First-principles data

| Compound | Symmetry | Method | Result |
|---|---|---|---|
| indium telluride chloride (InTeCl) | Pm | optB86b-vdW | unit cell volume (12 atoms) 395.5 Å³ |
| BaPdAg2In4 | R-3m | DFT (PBEsol) | unit cell volume (hexagonal axes) 570.5 Å³; number of formula units Z 3 |
| Sr2InO3Cl | P4/nmm | vdW-DF-C09 | unit cell volume (Z = 2) 243.3 Å³ |
| strontium metatantalate (SrTa2O6) | P4/mmm | SOGGA | unit cell volume 122.7 Å³; number of formula units Z 1; volume per atom 13.63 Å³ |
| RuWCN | Amm2 | hybrid DFT (HSE06) | unit cell volume 165.7 Å³; number of formula units Z 4 |
| ZrNbSi2 | Pmmm | PET-OMAD-S (machine-learned potential) | unit cell volume (4 atoms) 65.81 Å³ |
| Zn3SeTe2 | P3m1 | vdW-DF-cx | unit cell volume 163.5 Å³; number of atoms in the cell 6; volume per atom 27.25 Å³ |
| CaCo2Sb2O8 | Cmce | r2SCAN+U | unit cell volume 678.6 Å³; number of atoms in the cell 52; volume per atom 13.05 Å³ |